Computed values

Crystal & Space group & Functional & Result \\
\hline
La2TiZnAs2O2 & P-4m2 & DFT (r2SCAN) & unit cell volume 154.1 Å³; number of atoms in the cell 8 \\
ordered AlAs0.25P0.75 & P3m1 & DFT (PBEsol) & conventional cell volume 168.4 Å³; number of atoms in the cell 8 \\